Calculated properties

Q: What does DFT (r2SCAN) give for the complex formed by an oxygen vacancy and an indium vacancy in cubic indium oxide?
A: The E(d = 4.78 Å) − E(nearest pair) for q = -1 (lowest found) is 1.25 eV and the E(d = 4.98 Å) − E(nearest pair) for q = -1 (lowest found) is 0.96 eV.

Q: What does hybrid DFT (HSE06) give for the hydrogen interstitial in A-type dysprosium oxide (remark: 4f levels left out)?
A: The (+/−) CTL above the VBM is 3.44 eV and the (+/−) CTL below the CBM is 2.31 eV.

When K2SO4 (Pnma) is measured, the shear modulus is 17.4 GPa and the Young's modulus is 44.1 GPa.
Q: What does DFT (r2SCAN) give for K2SO4 in Pnma?
A: The modulus of elasticity in shear (isotropic) is 18.5 GPa, the polycrystalline Young's modulus E is 47.1 GPa, the c11 is 62.7 GPa, the c12 is 23.4 GPa and the c13 is 21.7 GPa.

Task: estimate the DFT (r2SCAN) result for Sc4BSe3 in Cmmm.
Answer: average interband contribution to Im(ε) in the 800–2500 nm range 7.1

Task: estimate the r2SCAN+rVV10 shifted to the HSE06 gap result for EuRb2Cl4 in I4/mmm.
Answer: refractive index perpendicular to the c axis at 589 nm 1.62 and refractive index n in the crystallographic c direction at λ = 589 nm 1.59

Task: estimate the HSE06+D3 result for ordered Al0.5Ga0.5Te in Cm ((001) biaxial strain, ε = -3%).
Answer: V/N 29.9 Å³/atom

Task: estimate the DFT (r2SCAN) result for BaBON in P21/c.
Answer: band gap pressure coefficient 44.7 meV/GPa, computed bandgap volume deformation potential αV -3.13 eV, computed derivative of the smallest direct gap with respect to ln V -3.13 eV and bulk modulus 70.0 GPa

Q: What does DFT (r2SCAN) give for Ba3CdPu2O9 in P-3m1?
A: The conduction-band effective mass is 32.00 m_0.

Task: estimate the DFT (r2SCAN) result for Ru2Tm3Ge3 in Cmcm.
Answer: E_f -0.87 eV/atom

Q: What does r2SCAN+U give for V8BaO16 in P-1?
A: The elastic constant C11 is 283 GPa, the elastic constant C12 is 104 GPa, the elastic constant C13 is 83.1 GPa, the elastic constant C22 is 211 GPa, the elastic constant C23 is 119 GPa and the elastic constant C33 is 202 GPa.

Task: estimate the DFT (r2SCAN) result for KLaPt2O6 in Pmn21.
Answer: computed minimum vertical gap between the valence and conduction bands 0.57 eV

Q: What does Stillinger-Weber (force field) give for Cd3Zn2Se2Te3 in Imm2?
A: The lowest optical phonon frequency at Γ (imaginary shown as negative) is 42.38 1/cm.

Q: What does SG4 give for neutral antisite yttrium on the gold sublattice (site 2 of 3) in ZnAu3Y4 in Pmm2 (32-atom supercell, referenced to the pure elements) (remark: doubtful: it includes the strain energy of another functional's geometry)?
A: The ΔEf is 2.58 eV.

Q: What does DFT (r2SCAN) give for Al3CuTeS4 in P1?
A: The E_f is -0.96 eV/atom.

Q: What does DFT (r2SCAN) give for ordered ZnSe0.5S0.5 in R3m?
A: The static relative permittivity is 9.1.

Q: What does DFT (r2SCAN) give for Ti3O2 in R-3c?
A: The plasma frequency is 1.8 eV, the root-mean-square Fermi velocity is 0.24 ×10⁶ m/s, the N(EF) for both spins is 0.24 per eV per atom, the λe-ph is 0.22, the transport EPC parameter is 0.23 and the phonon energy at which the cumulative transport electron-phonon coupling reaches half its total is 26 meV.